Au7Ge (No. 225) by r2SCAN meta-GGA -> states at Fermi level with spin-orbit coupling 0.27 per eV per atom
weberite-type La3TaO7 by DFT (PBEsol) -> lowest optical phonon at the zone centre (negative if imaginary) -31.03 cm⁻¹, mean electronic relative permittivity 4.918, long-wavelength refractive index (mean over directions) 2.218
Sc4PTe2Se (P2/m) by r2SCAN meta-GGA -> electrons per atom (filled shells, Te 5p) 4.7, band centre from the Fermi level (filled shells, Te 5p) -3.96 eV, electrons per atom (filled shells, Se 4p) 4.7, band centre from the Fermi level (filled shells, Se 4p) -5.17 eV
Sc2MgRh3 (No. 123) by r2SCAN meta-GGA -> phonon-limited resistivity at 300 K 5.0 μΩ cm
La2ScSn2 (No. 127) by r2SCAN meta-GGA (remark: metallic, and in good metals electrons carry most of the heat) -> bulk over shear modulus 1.55, longitudinal sound speed 4.32 km/s, transverse sound speed 2.54 km/s, mean sound speed 2.82 km/s, Debye temperature 268 K, minimum lattice thermal conductivity 0.54 W/(m K)
Rb3NaPb4 (No. 63) by HSE06 hybrid DFT -> computed band gap 0.50 eV
InSb2Se (No. 11) by r²SCAN+rVV10 -> mean interband ε2 from 800 to 2500 nm 21
PtAu2F8 (No. 14) by r2SCAN meta-GGA -> energy above hull 56 meV/atom, cohesive energy 2.96 eV/atom, density 8.19 g/cm³, formation energy with spin-orbit coupling -1.198 eV/atom
MnIr3Al2 (No. 164) by r2SCAN meta-GGA -> density of states within about 0.2 eV of the Fermi level 0.306 states/eV per atom, spin polarisation near the Fermi level 61.92 %, shear modulus (Hill average) 125.7 GPa, Young's modulus (Hill average) 320.8 GPa, elastic constant C11 420.6 GPa, elastic constant C12 162.7 GPa
orthorhombic perovskite CaRuO3, dilute Mo impurity by r2SCAN meta-GGA (remark: it replaces Ru; with a chemical potential of -1.4 eV for the replaced atom) -> heat of solution from its element -4.83 eV
rock-salt PbTe (No. 225), under uniaxial strain of +3.6% in the [111] direction, other dimensions fixed by r2SCAN meta-GGA -> computed band gap 0.92 eV; vs experiment: unstrained PbTe (NaCl type, Fm-3m): band gap 0.29 eV (at L)
Cs2KCd2Cl7 (I4/mmm) by r²SCAN+rVV10 shifted to the HSE06 gap -> refractive index at long wavelengths 1.72, electronic permittivity 2.94, refractive index at 589 nm 1.74, birefringence at long wavelengths 0.006, birefringence at 589 nm 0.006, Abbe number 36
Sb2Se2S (No. 166) by rev-vdW-DF2 -> volume 26.2 Å³/atom
SrTiTeO6 (P-31c) by r2SCAN meta-GGA -> rms displacement along one axis at 298 K (Sr) 0.092 Å, rms displacement along one axis at 298 K (Ti) 0.083 Å, rms displacement along one axis at 298 K (Te) 0.069 Å, rms displacement along one axis at 298 K (O) 0.091 Å
NpO2 (No. 225) by r²SCAN and HSE06 -> strongest infrared line 299 cm-1, strongest infrared line's intensity 3053 km/mol, total infrared intensity 3053 km/mol, highest polar longitudinal frequency 584 cm-1; vs experiment: zone-centre LO phonon 568 cm⁻¹ (1LO Raman band, Raman spectroscopy)
In0.6875Ga0.3125As/In0.6875Al0.3125As0.125P0.875 on In0.75Al0.25As(001) by HSE06 + SOC -> electron barrier from the first layer into the second 0.776 eV, hole barrier from the first layer into the second 0.345 eV, computed first layer's gap 0.405 eV, computed second layer's gap 1.53 eV